First-principles data

Cr₃Mo₃W₆C₇N₅ (P1, no. 1) / PET-OMat-S (machine-learned potential) / unit-cell volume (24 atoms) 237.5 Å³ / volume per atom 9.895 Å³
RhSbSe₃ (Pnma, no. 62) / r²SCAN+rVV10 / unit-cell volume (20 atoms) 450.2 Å³
AlZnTi₆C₂ (P4/mmm, no. 123) / MACE-MPA-0 (machine-learned potential) / unit-cell volume (10 atoms) 141.4 Å³
α-PtTi / LAK / unit-cell volume 63.68 Å³ / number of formula units Z 2
β-Sn (I4₁/amd, no. 141) / GFN1-xTB (tight binding) / unit-cell volume (4 atoms) 88.91 Å³
tetragonal GeS₂ (I4̄2d, no. 122) / rev-vdW-DF2 / unit-cell volume (12 atoms) 280.9 Å³
Cr₃Fe₂MgO₈ (Cm, no. 8) / r²SCAN+U / unit-cell volume (28 atoms) 296.2 Å³ / volume per atom 10.58 Å³
Zr2TiCu (P4/mmm) / SevenNet-0 (machine-learned potential) (remark: doubtful: it relaxed to a cell whose proportions differ from the given one's by over 8%) / unit-cell volume (4 atoms) 76.67 Å³
zincblende PbSe / HSE / unit-cell volume (8 atoms) 322.3 Å³ / volume per atom 40.29 Å³
Mn2FeSnN (P4/mmm) / r²SCAN / unit-cell volume (5 atoms) 66.10 Å³ / volume per atom 13.22 Å³
zincblende ZnS (F4̄3m, no. 216) / CHGNet 0.3.0 (machine-learned potential) / unit-cell volume 161.7 Å³ / number of atoms in the cell 8
Cu3IrZn8 (Pm-3m) / PET-OMat-S (machine-learned potential) / unit-cell volume (12 atoms) 199.5 Å³
Pb₄SeSTe₂ (P4/mmm, no. 123) / WC / unit-cell volume 246.5 Å³ / number of formula units Z 1
PtMoZrHf (P4mm, no. 99) / r²SCAN / unit-cell volume 73.00 Å³ / number of atoms in the cell 4
Zn₃CdS₃Te (P3m1, no. 156) / MACE-MPA-0 (machine-learned potential) / unit-cell volume 192.1 Å³ / number of atoms in the cell 8
Sr6In2O (Fm-3m) / HSE / unit-cell volume (Z = 4) 1232 Å³ / volume per atom 34.23 Å³